monoclinic Ag2SbGaTe4 (C2, no. 5) by PET-MAD-S 1.6 (machine-learned potential) => volume 34.1 Å³ per atom
Y2Se2S (Immm) by r2SCAN+rVV10 => computed band gap 1.40 eV